DFT results

Cd1 Cu2 Ge1 Se3 Te1 [Cm] was studied in r2SCAN, where its length of lattice vector a equals 8.328 Å, its b-axis length equals 8.297 Å, its unit-cell parameter c equals 6.977 Å, its mass density equals 5.753 g/cc, its mean nearest-neighbour (NN) spacing equals 2.463 Å and its β (conventional cell) equals 125.9 deg. Within r2SCAN, spinel MgSc2Te4 is found to have a Fröhlich polaron binding energy E_p (hole) of 25 meV and an electron polaron binding energy (Fröhlich model) of 22 meV. C20H20F6O4PS8 [P-1] was studied in r2SCAN+rVV10, where its formation energy from the elements equals -0.42 eV per atom. Within r2SCAN, Pd8InSe2 [Cm] is found to have a 4p orbital population per Se atom (occupied states) of 4.1 and an E_F-referenced center of mass of the occupied Se 4p partial DOS of -5.58 eV.